* EuO2Rb [R-3m]: r2SCAN (remark: without LO-TO splitting) highest Γ-point phonon frequency 441 cm-1